DFT results

| crystal | symmetry | theory | net magnetic moment μ [Bohr magnetons per atom] |
|---|---|---|---|
| monoclinic yttrium nickel protactinium oxide YNi₂PaO₆ | P2₁/c | r2SCAN+U | 0.00 |